First-principles data

amorphous Si15Ge6Se54Te25; r2SCAN+rVV10 (remark: a learned potential made the glass); harmonic c_V at 100 K: 0.201 J/(g K); harmonic c_V at 150 K: 0.238 J/(g K); harmonic c_V at 200 K: 0.258 J/(g K); harmonic c_V at 250 K: 0.271 J/(g K); harmonic c_V at room temperature: 0.279 J/(g K); harmonic c_V at 400 K: 0.287 J/(g K)
glassy Hf0.9La0.1O1.95; r2SCAN+rVV10 (remark: a learned potential made the glass); harmonic c_V at 100 K: 0.119 J/(g K); harmonic c_V at 150 K: 0.175 J/(g K); harmonic c_V at 200 K: 0.218 J/(g K); harmonic c_V at 250 K: 0.251 J/(g K); harmonic c_V at room temperature: 0.274 J/(g K); harmonic c_V at 400 K: 0.304 J/(g K)
glassy In0.06As0.34Se0.6; r2SCAN+rVV10 (remark: a learned potential made the glass); harmonic c_V at 100 K: 0.222 J/(g K); harmonic c_V at 150 K: 0.263 J/(g K); harmonic c_V at 200 K: 0.282 J/(g K); harmonic c_V at 250 K: 0.292 J/(g K); harmonic c_V at room temperature: 0.298 J/(g K); harmonic c_V at 400 K: 0.304 J/(g K)
glassy Ge0.3P0.1Te0.18Se0.42; r2SCAN+rVV10 (remark: a learned potential made the glass); harmonic c_V at 100 K: 0.209 J/(g K); harmonic c_V at 150 K: 0.250 J/(g K); harmonic c_V at 200 K: 0.271 J/(g K); harmonic c_V at 250 K: 0.283 J/(g K); harmonic c_V at room temperature: 0.290 J/(g K); harmonic c_V at 400 K: 0.297 J/(g K)
amorphous In69Sn21Zn10 oxide; r2SCAN+rVV10 (remark: a learned potential made the glass); harmonic c_V at 500 K: 0.427 J/(g K); harmonic c_V at 600 K: 0.439 J/(g K)
glassy B0.66Al0.24Ba0.1O1.45; r2SCAN+rVV10 (remark: a learned potential made the glass); harmonic c_V at 500 K: 0.910 J/(g K); harmonic c_V at 600 K: 0.977 J/(g K)
glassy As0.48Se0.52; r2SCAN+rVV10 (remark: a learned potential made the glass); harmonic c_V at 100 K: 0.225 J/(g K); harmonic c_V at 150 K: 0.269 J/(g K); harmonic c_V at 200 K: 0.290 J/(g K); harmonic c_V at 250 K: 0.301 J/(g K); harmonic c_V at room temperature: 0.308 J/(g K); harmonic c_V at 400 K: 0.315 J/(g K)
amorphous Ta66Bi14La12Zr8 oxide; r2SCAN+rVV10 (remark: a learned potential made the glass); harmonic c_V at 500 K: 0.342 J/(g K); harmonic c_V at 600 K: 0.354 J/(g K)
melt-quenched amorphous Fe0.81Si0.035B0.135C0.02; DFT (r2SCAN) (remark: a learned potential made the glass); harmonic c_V at 500 K: 0.493 J/(g K); harmonic c_V at 600 K: 0.501 J/(g K)
glassy Al0.45La0.32Hf0.23O1.615; r2SCAN+rVV10 (remark: a learned potential made the glass); harmonic c_V at 100 K: 0.162 J/(g K); harmonic c_V at 150 K: 0.241 J/(g K); harmonic c_V at 200 K: 0.304 J/(g K); harmonic c_V at 250 K: 0.352 J/(g K); harmonic c_V at room temperature: 0.388 J/(g K); harmonic c_V at 400 K: 0.436 J/(g K)
glassy Al0.41Si0.26Mg0.19Sr0.14O1.465; r2SCAN+rVV10 (remark: a learned potential made the glass); harmonic c_V at 100 K: 0.252 J/(g K); harmonic c_V at 150 K: 0.397 J/(g K); harmonic c_V at 200 K: 0.518 J/(g K); harmonic c_V at 250 K: 0.616 J/(g K); harmonic c_V at room temperature: 0.693 J/(g K); harmonic c_V at 400 K: 0.803 J/(g K)
melt-quenched amorphous Co0.81B0.19; DFT (r2SCAN) (remark: a learned potential made the glass); harmonic c_V at 500 K: 0.473 J/(g K); harmonic c_V at 600 K: 0.481 J/(g K)
glassy Si0.58Ca0.16Ti0.15B0.11O1.785; r2SCAN+rVV10 (remark: a learned potential made the glass; the cells have voids); harmonic c_V at 100 K: 0.280 J/(g K); harmonic c_V at 150 K: 0.429 J/(g K); harmonic c_V at 200 K: 0.550 J/(g K); harmonic c_V at 250 K: 0.649 J/(g K); harmonic c_V at room temperature: 0.731 J/(g K); harmonic c_V at 400 K: 0.853 J/(g K)
amorphous Si70Na30 oxide; r2SCAN+rVV10 (remark: a learned potential made the glass); harmonic c_V at 100 K: 0.326 J/(g K); harmonic c_V at 150 K: 0.483 J/(g K); harmonic c_V at 200 K: 0.608 J/(g K); harmonic c_V at 250 K: 0.709 J/(g K); harmonic c_V at room temperature: 0.792 J/(g K); harmonic c_V at 400 K: 0.918 J/(g K)
glassy Zr0.54Hf0.38Lu0.08O1.96; r2SCAN+rVV10 (remark: a learned potential made the glass); harmonic c_V at 500 K: 0.407 J/(g K); harmonic c_V at 600 K: 0.421 J/(g K)
glassy Ta0.6Al0.24Ge0.16O2.18; r2SCAN+rVV10 (remark: a learned potential made the glass); harmonic c_V at 100 K: 0.143 J/(g K); harmonic c_V at 150 K: 0.214 J/(g K); harmonic c_V at 200 K: 0.271 J/(g K); harmonic c_V at 250 K: 0.315 J/(g K); harmonic c_V at room temperature: 0.349 J/(g K); harmonic c_V at 400 K: 0.396 J/(g K)
glassy Ge0.14As0.08Sb0.14Te0.64; r2SCAN+rVV10 (remark: a learned potential made the glass); harmonic c_V at 100 K: 0.177 J/(g K); harmonic c_V at 150 K: 0.197 J/(g K); harmonic c_V at 200 K: 0.205 J/(g K); harmonic c_V at 250 K: 0.209 J/(g K); harmonic c_V at room temperature: 0.212 J/(g K); harmonic c_V at 400 K: 0.214 J/(g K)
glassy Ga0.5In0.43Zn0.07O1.47; r2SCAN+rVV10 (remark: a learned potential made the glass); harmonic c_V at 100 K: 0.186 J/(g K); harmonic c_V at 150 K: 0.271 J/(g K); harmonic c_V at 200 K: 0.336 J/(g K); harmonic c_V at 250 K: 0.385 J/(g K); harmonic c_V at room temperature: 0.421 J/(g K); harmonic c_V at 400 K: 0.466 J/(g K)
glassy Ta–Si–N (50 at.% Ta, 20 at.% Si and 30 at.% N); DFT (r2SCAN) (remark: a learned potential made the glass); harmonic c_V at 500 K: 0.230 J/(g K); harmonic c_V at 600 K: 0.235 J/(g K)
glassy Si–N–H (53 at.% Si, 30 at.% N and 17 at.% H, mass density 2.178 g cm⁻³); r2SCAN+rVV10 (remark: a learned potential made the glass); harmonic c_V at 100 K: 0.245 J/(g K); harmonic c_V at 150 K: 0.413 J/(g K); harmonic c_V at 200 K: 0.558 J/(g K); harmonic c_V at 250 K: 0.677 J/(g K); harmonic c_V at room temperature: 0.774 J/(g K); harmonic c_V at 400 K: 0.914 J/(g K)
glassy In0.43Ga0.4Zn0.17O1.42; r2SCAN+rVV10 (remark: a learned potential made the glass); harmonic c_V at 100 K: 0.189 J/(g K); harmonic c_V at 150 K: 0.273 J/(g K); harmonic c_V at 200 K: 0.338 J/(g K); harmonic c_V at 250 K: 0.386 J/(g K); harmonic c_V at room temperature: 0.420 J/(g K); harmonic c_V at 400 K: 0.464 J/(g K)
melt-quenched amorphous Cu0.62Y0.38; DFT (r2SCAN) (remark: a learned potential made the glass); harmonic c_V at 500 K: 0.336 J/(g K); harmonic c_V at 600 K: 0.337 J/(g K)
glassy Si–S (50 at.% Si and 50 at.% S); r2SCAN+rVV10 (remark: a learned potential made the glass); harmonic c_V at 100 K: 0.324 J/(g K); harmonic c_V at 150 K: 0.459 J/(g K); harmonic c_V at 200 K: 0.559 J/(g K); harmonic c_V at 250 K: 0.630 J/(g K); harmonic c_V at room temperature: 0.678 J/(g K); harmonic c_V at 400 K: 0.736 J/(g K)